Calculated properties

* intermetallic BaW₃₁ (Fm3̄m): r2SCAN meta-GGA magnetic moment per formula unit 0.00 μB
* NaCl-type uranium nitride: PBE0 magnetic moment 0.21 μB/formula unit